Mn2GeN4 (Fd-3m, cubic) was studied in DFT (r2SCAN), where its cell volume V equals 535.9 Å³ and its number of formula units Z equals 8.

Within SCAN+rVV10, TiMoAl (P63/mmc) is found to have a cell volume V of 92.77 Å³ and a number of formula units Z of 2.